Simulation summary

Compound & Space group & Method & Result \\
\hline
AlRh$_4$ & I4/m, #87 & GGA-PBEsol & volume of the conventional unit cell 135.1 Å³; number of atoms in the cell 10 \\
SrLaMgTaO6 & Pc & HSE & volume of the conventional unit cell 253.8 Å³; number of atoms in the cell 20 \\
Hg$_{27}$S$_{26}$Br & F$\bar{4}$3m, #216 & HSEsol & volume of the conventional unit cell 5489 Å³; number of formula units Z 4 \\
ZnSrAsF & P4/nmm, #129 & r²SCAN & volume of the conventional unit cell (8 atoms) 153.3 Å³ \\